Calculated properties

Crystal, Symmetry, Method, Result
CsGdTeS, No. 187, r2SCAN+rVV10, unit-cell volume 271.1 Å³; number of atoms in the cell 8
CaIrAlO6, P-31c, SevenNet-0 (machine-learned potential), cell volume V 222.9 Å³; number of atoms in the cell 18; volume per atom 12.38 Å³
CaEr4Sn4Te11, No. 12, DFT-r2SCAN, volume of the unit cell 1340 Å³; number of formula units Z 2
Mg2Ag5Ga5, No. 12, DFT-r2SCAN, cell volume V (Z = 2) 414.7 Å³